Simulation summary

Compound & Symmetry & Functional & Remark & Result \\
\hline
cubic MnRe2V & Fm-3m & r²SCAN & - & M_tot 2.23 μB per formula unit \\
orthorhombic NiGa2O4 (nickel gallate) & Imma & r2SCAN+U+rVV10 & - & net moment 0.00 μB/formula unit \\
rhombohedral HgPbF6 & R-3 & PBE & - & total magnetic moment 0.00 μB/formula unit \\
tetragonal Al5GaSc2 & I4mm & r²SCAN & - & total spin moment 0.00 μB per formula unit \\
perovskite-type Rh3LaB & - & r²SCAN & - & magnetic moment 0.55 μB/formula unit \\
triclinic U2Tl7NaO10 & P1 & r2SCANh & - & total magnetic moment 0.00 μB/formula unit \\
rhombohedral Sb4Te7 & R-3m & r2SCAN+D4 & - & total magnetic moment 0.00 μB per formula unit \\
orthorhombic Hg2Mg2Ag2Tl3NaS10 & C222 & r²SCAN & - & magnetic moment per formula unit 0.00 μB \\
KV(BO3)2 & R-3 & r2SCAN+rVV10 & - & net moment 0.00 μB/formula unit \\
MnCrO4 & Imma & r2SCAN+U & the magnetic order is undecided & net magnetic moment 5.00 μB per formula unit \\
W2Pt4Sb & P4/mmm & r²SCAN & - & net magnetic moment 0.00 μB per formula unit \\
monoclinic NiCuNa2Cl6 & P21/c & r2SCAN+rVV10 & - & magnetic moment 0.00 μB/formula unit \\
monoclinic WTiO5 & P21 & PBEsol & - & total spin moment 0.00 μB/formula unit \\
cubic SrS (strontium sulfide) & Pm-3m & r²SCAN & - & net moment m per formula unit 0.00 Bohr magnetons \\
L12 Pt3Mn & - & PBEsol & - & total magnetic moment 4.20 μB per formula unit \\
tetragonal Pt4Pd5Cr2Mg & P4/mmm & r²SCAN & - & net magnetic moment 0.00 μB/formula unit \\
tetragonal Al5Fe4W & P4/mmm & r²SCAN & - & net moment 0.00 μB/formula unit \\
triclinic CsTeF5 (cesium pentafluorotellurate(IV)) & P1 & r²SCAN & - & magnetic moment 0.00 μB per formula unit \\
cubic NiCoRuCu & F-43m & PBE & another spin order may be lower & magnetic moment 3.88 μB per formula unit \\
cubic NiO (nickel oxide) & Fm-3m & revPBE & not the ground state & M_tot 1.85 μB per formula unit \\
orthorhombic GaSbSe3 & Cmc21 & r2SCAN+rVV10 & - & total spin moment 0.00 μB per formula unit \\
hexagonal Ni2Dy2Te & P-6m2 & HSE12s & another spin order may be lower & magnetic moment per formula unit 11.57 μB \\
orthorhombic BeZnMgS3 & Pmn21 & r2SCAN+rVV10 & - & total magnetic moment 0.00 μB/formula unit \\
tetragonal Pt2Rh7Nb8Li2 & I4/mmm & r²SCAN & - & net moment 0.00 μB/formula unit \\